When Na3Ca2ReO6 in C2/m is calculated with HSE, the theoretical minimum direct band gap is 1.84 eV. When trigonal SrTlO₆I in No. 149 is calculated with SevenNet-0+D3(BJ) (machine-learned potential), the elastic stiffness c44 is 34.42 GPa, the Poisson's ratio from the Hill-averaged bulk and shear moduli is 0.321, the aggregate compressional wave velocity V_P is 4.472 km s⁻¹, the transverse acoustic velocity v_T in polycrystalline form is 2.296 km s⁻¹ and the Debye temperature derived from elastic moduli is 307.7 K. We ran DD-RSH-CAM on antisite niobium on the lithium sublattice (NbLi) in ferroelectric LN and found that its 300 K emission peak width (FWHM) for capture of a VBM hole by the +3 charge state is 0.80 eV. When rhombohedral Al₂(CN₂)₃ in No. 167 is calculated with r²SCAN, the electric field gradient (EFG) V_zz at aluminum nuclei is -0.094 ×10²¹ V/m², the asymmetry parameter of the electric field gradient at Al is 0.00, the magnitude of C_Q(Al) is 0.334 MHz, the highest-frequency Al NQR line is 0.100 MHz, the electric field gradient (EFG) V_zz at carbon nuclei is -4.30 ×10²¹ V/m² and the asymmetry parameter of the electric field gradient at C is 0.31. We ran r2SCAN with HSE06 band edges on interstitial Ca in CaSe2O5 in Pbca (in the growth that favours it most) (remark: further charges may be stable) and found that its formation energy with the Fermi level at midgap is 4.03 eV. When triclinic TlCu₂TcCl₈ in No. 2 is calculated with r2SCAN+rVV10, the heat of formation is -0.96 eV/atom. When orthorhombic SnGeTeSe in No. 31 is calculated with r2SCAN+rVV10, the magnetic moment is 0.00 μB per atom. When SrGa2Sn2 in I4/mmm is calculated with r²SCAN, the average Bader volume of Sr is 21.3 Å³, the average Bader volume of Ga is 22.9 Å³ and the average Bader volume of Sn is 31.3 Å³.